Calculated properties

When Mg(HSeO3)2·4H2O (C2/c) is calculated with r2SCAN+rVV10, the field gradient Vzz (Mg) is -0.97 ×10²¹ V/m², the field gradient's asymmetry (Mg) is 0.67, the quadrupole coupling size (Mg) is 4.68 MHz, the highest NQR line (Mg) is 1.31 MHz, the field gradient Vzz (Se) is -36.2 ×10²¹ V/m² and the field gradient's asymmetry (Se) is 0.34.
We ran r2SCAN on La$_{5}$AuZn$_{2}$ (I4/mcm) and found that its field gradient Vzz (Zn) is 3.54 ×10²¹ V/m², its field gradient's asymmetry (Zn) is 0.84, its quadrupole coupling size (Zn) is 10.5 MHz and its highest NQR line (Zn) is 2.84 MHz.
We ran r2SCAN on Ca2Mg2Cu (Cmc21) and found that its field gradient Vzz (Cu) is -2.06 ×10²¹ V/m², its field gradient's asymmetry (Cu) is 0.74, its quadrupole coupling size (Cu) is 11.0 MHz and its highest NQR line (Cu) is 5.95 MHz.
We ran r2SCAN on Ca$_{2}$MnPd$_{9}$ (P4/mmm) and found that its field gradient Vzz (Ca) is -0.02 ×10²¹ V/m², its field gradient Vzz (Mn) is -0.53 ×10²¹ V/m², its field gradient's asymmetry (Mn) is 0.00, its quadrupole coupling size (Mn) is 4.24 MHz and its highest NQR line (Mn) is 1.27 MHz.
When La$_{2}$AgSbS$_{5}$ (Cmc2$_{1}$) is calculated with r2SCAN, the field gradient Vzz (Ag) is 6.51 ×10²¹ V/m², the field gradient's asymmetry (Ag) is 0.57, the field gradient Vzz (Sb) is -3.13 ×10²¹ V/m², the field gradient's asymmetry (Sb) is 0.53, the quadrupole coupling size (Sb) is 41.1 MHz and the highest NQR line (Sb) is 11.7 MHz.
We ran r2SCAN+U on MnNbO$_{4}$ (C2/m) and found that its field gradient Vzz (Mn) is -4.61 ×10²¹ V/m², its field gradient's asymmetry (Mn) is 0.13, its quadrupole coupling size (Mn) is 36.8 MHz, its highest NQR line (Mn) is 11.0 MHz, its field gradient Vzz (Nb) is -2.18 ×10²¹ V/m² and its field gradient's asymmetry (Nb) is 0.03.
We ran r2SCAN+rVV10 on C12H32Cl2MgN4O6 (P-1) and found that its field gradient Vzz (Mg) is 0.54 ×10²¹ V/m², its field gradient's asymmetry (Mg) is 0.86, its quadrupole coupling size (Mg) is 2.59 MHz, its highest NQR line (Mg) is 0.701 MHz, its field gradient Vzz (Cl) is -2.40 ×10²¹ V/m² and its field gradient's asymmetry (Cl) is 0.59.
When K$_{2}$HfSeS$_{2}$ (Cmcm) is calculated with r2SCAN+rVV10, the field gradient Vzz (K) is -1.35 ×10²¹ V/m², the field gradient's asymmetry (K) is 0.84, the quadrupole coupling size (K) is 1.97 MHz, the highest NQR line (K) is 1.09 MHz, the field gradient Vzz (Hf) is 13.6 ×10²¹ V/m² and the field gradient's asymmetry (Hf) is 0.44.
When ZrSiAs (P4/nmm) is calculated with r2SCAN, the field gradient Vzz (Zr) is 2.11 ×10²¹ V/m², the field gradient's asymmetry (Zr) is 0.00, the quadrupole coupling size (Zr) is 8.97 MHz, the highest NQR line (Zr) is 2.69 MHz, the field gradient Vzz (Si) is -5.41 ×10²¹ V/m² and the field gradient's asymmetry (Si) is 0.00.
When NaY2TaO6 (R3) is calculated with r2SCAN, the field gradient Vzz (Na) is 0.92 ×10²¹ V/m², the field gradient's asymmetry (Na) is 0.00, the quadrupole coupling size (Na) is 2.32 MHz, the highest NQR line (Na) is 1.16 MHz, the field gradient Vzz (Ta) is 6.15 ×10²¹ V/m² and the field gradient's asymmetry (Ta) is 0.00.
When Ra2MnSi2O7 (P-421m) is calculated with r2SCAN+U, the field gradient Vzz (Ra) is 17.8 ×10²¹ V/m², the field gradient's asymmetry (Ra) is 0.66, the field gradient Vzz (Mn) is 6.82 ×10²¹ V/m², the field gradient's asymmetry (Mn) is 0.00, the quadrupole coupling size (Mn) is 54.4 MHz and the highest NQR line (Mn) is 16.3 MHz.
We ran r2SCAN on Mn$_{2}$IrSi (I$\bar{4}$m2) and found that its field gradient Vzz (Si) is 1.17 ×10²¹ V/m² and its field gradient's asymmetry (Si) is 0.79.
We ran r2SCAN+U on Pu2Br3Cl (C2/m) and found that its field gradient Vzz (Cl) is -0.44 ×10²¹ V/m², its field gradient's asymmetry (Cl) is 0.48, its quadrupole coupling size (Cl) is 0.871 MHz and its highest NQR line (Cl) is 0.452 MHz.
We ran r2SCAN on SrPtAg (P2$_{1}$/c) and found that its field gradient Vzz (Sr) is -4.78 ×10²¹ V/m², its field gradient's asymmetry (Sr) is 0.57, its quadrupole coupling size (Sr) is 35.2 MHz, its highest NQR line (Sr) is 5.71 MHz, its field gradient Vzz (Ag) is 11.2 ×10²¹ V/m² and its field gradient's asymmetry (Ag) is 0.64.
When FeCuAl$_{2}$ (P4/mmm) is calculated with r2SCAN, the field gradient Vzz (Fe) is -1.43 ×10²¹ V/m², the field gradient's asymmetry (Fe) is 0.00, the field gradient Vzz (Cu) is 2.47 ×10²¹ V/m², the field gradient's asymmetry (Cu) is 0.00, the quadrupole coupling size (Cu) is 13.2 MHz and the highest NQR line (Cu) is 6.58 MHz.
We ran r2SCAN on Nb$_{8}$PdSi$_{2}$Sb$_{4}$ (I$\bar{4}$2m) and found that its field gradient Vzz (Nb) is 5.01 ×10²¹ V/m², its field gradient's asymmetry (Nb) is 0.54, its quadrupole coupling size (Nb) is 38.7 MHz, its highest NQR line (Nb) is 6.30 MHz, its field gradient Vzz (Pd) is -1.26 ×10²¹ V/m² and its field gradient's asymmetry (Pd) is 0.00.